Simulation summary

Crystal, Space group, System, Method, Result
Na2Ta4O11, R-3c, interstitial Ta, HSE06, (+3/+5) level relative to the valence band maximum 3.67 eV; (+3/+5) level's depth below the conduction band minimum 1.34 eV; (+2/+3) level relative to the valence band maximum 4.16 eV; (+2/+3) level's depth below the conduction band minimum 0.85 eV; (+1/+2) level relative to the valence band maximum 4.19 eV; (+1/+2) level's depth below the conduction band minimum 0.83 eV
monoclinic C20H8N2S4, #4, -, r2SCAN+rVV10, calculated E_gap 1.88 eV
orthorhombic TaCrBe intermetallic, #74, partner: Zn(0001), r2SCAN+rVV10, r2SCAN+rVV10 work of adhesion W_ad with Zn(0001) 3.77 J/m²
hexagonal YIr3B2 (yttrium iridium boride), #191, -, r2SCAN, bulk modulus K 264 GPa